With HSE, we obtain for a Zr–vacancy defect pair (Zr<sub>La</sub>–v<sub>O</sub>) in hexagonal lanthanum(III) oxide [P-3m1] a pair binding energy for Fermi level at the host's own trapped hole's level (energy cost of separating the pair) of 0.59 eV and a pair binding energy for E<sub>F</sub> at midgap (energy cost of separating the pair) of 0.59 eV. With HSE, we obtain for a Ba–Mg defect pair (Ba<sub>Hf</sub>–Mg<sub>Hf</sub>) in monoclinic hafnium dioxide a pair binding energy for Ba<sub>Hf</sub>[2−] + Mg<sub>Hf</sub>[2−] ⇌ (Ba<sub>Hf</sub>–Mg<sub>Hf</sub>)[4−] (energy cost of separating the pair) of -0.31 eV. With r²SCAN, we obtain for a Li–H defect pair (Li<sub>Zn</sub>–H<sub>i</sub>) in wurtzite zinc(II) oxide [P6<sub>3</sub>mc] (remark: Li_Zn probably holds its hole too weakly here) a pair binding energy for Li<sub>Zn</sub>[−] + H<sub>i</sub>[+] ⇌ (Li<sub>Zn</sub>–H<sub>i</sub>)[0] (energy cost of separating the pair) of 1.07 eV. Calculations on a Sc–Si defect pair (Sc<sub>Ga</sub>–Si<sub>Ga</sub>) in α-gallium(III) nitride with r²SCAN yield a pair binding energy for Sc<sub>Ga</sub>[0] + Si<sub>Ga</sub>[+] ⇌ (Sc<sub>Ga</sub>–Si<sub>Ga</sub>)[+] (energy cost of separating the pair) of 0.10 eV. With HSE, we obtain for a Si–H defect pair (Si<sub>As</sub>–H<sub>i</sub>) in cubic gallium(III) arsenide a pair binding energy for Si<sub>As</sub>[−] + H<sub>i</sub>[+] ⇌ (Si<sub>As</sub>–H<sub>i</sub>)[0] (energy cost of separating the pair) of 0.91 eV. Calculations on a Mg–vacancy defect pair (Mg<sub>Si</sub>–v<sub>O</sub>) in α-quartz silicon dioxide with HSE (remark: the host may rearrange around Mg_Si(0)) yield a pair binding energy for Mg<sub>Si</sub>[0] + v<sub>O</sub>[0] ⇌ (Mg<sub>Si</sub>–v<sub>O</sub>)[0] (energy cost of separating the pair) of 5.62 eV. Calculations on a Ga–Ga defect pair (Ga<sub>Zr</sub>–Ga<sub>Zr</sub>) in monoclinic zirconium oxide [P2<sub>1</sub>/c] with HSE yield a pair binding energy for Ga<sub>Zr</sub>[0] + Ga<sub>Zr</sub>[0] ⇌ (Ga<sub>Zr</sub>–Ga<sub>Zr</sub>)[0] (energy cost of separating the pair) of 1.60 eV. Calculations on a vacancy of Zn next to interstitial H in InGaZnO4 [P2/m] (an ordered alloy) with HSE yield a pair binding energy for E<sub>F</sub> at midgap (energy cost of separating the pair) of 2.33 eV and a pair binding energy for E<sub>F</sub> at the CBM (energy cost of separating the pair) of 2.33 eV. Calculations on a La–Si defect pair (La<sub>Hf</sub>–Si<sub>Hf</sub>) in hafnon (hafnium orthosilicate) with r²SCAN yield a pair binding energy for La<sub>Hf</sub>[−] + Si<sub>Hf</sub>[+] ⇌ (La<sub>Hf</sub>–Si<sub>Hf</sub>)[0] (energy cost of separating the pair) of 0.68 eV, a pair binding energy for La<sub>Hf</sub>[−] + Si<sub>Hf</sub>[0] ⇌ (La<sub>Hf</sub>–Si<sub>Hf</sub>)[−] (energy cost of separating the pair) of 0.37 eV, a pair binding energy for La<sub>Hf</sub>[−] + Si<sub>Hf</sub>[−] ⇌ (La<sub>Hf</sub>–Si<sub>Hf</sub>)[2−] (energy cost of separating the pair) of 0.12 eV and a pair binding energy for La<sub>Hf</sub>[−] + Si<sub>Hf</sub>[2−] ⇌ (La<sub>Hf</sub>–Si<sub>Hf</sub>)[3−] (energy cost of separating the pair) of -0.28 eV. With HSE, we obtain for a H–H defect pair (H<sub>i</sub>–H<sub>i</sub>) in 3C-gallium(III) phosphide a pair binding energy for H<sub>i</sub>[−] + H<sub>i</sub>[+] ⇌ (H<sub>i</sub>–H<sub>i</sub>)[0] (energy cost of separating the pair) of 2.26 eV. With HSE, we obtain for an O–O defect pair (O<sub>i</sub>–O<sub>i</sub>) in beta-silicon nitride (remark: O_i–O_i can rearrange into a lower defect; the host may rearrange around O_i(-2)) a pair binding energy for E<sub>F</sub> at midgap (energy cost of separating the pair) of 0.92 eV. With r²SCAN, we obtain for a N–N defect pair (N<sub>Si</sub>–N<sub>i</sub>) in diamond cubic silicon [Fd-3m] a pair binding energy for N<sub>Si</sub>[0] + N<sub>i</sub>[0] ⇌ (N<sub>Si</sub>–N<sub>i</sub>)[0] (energy cost of separating the pair) of 2.19 eV.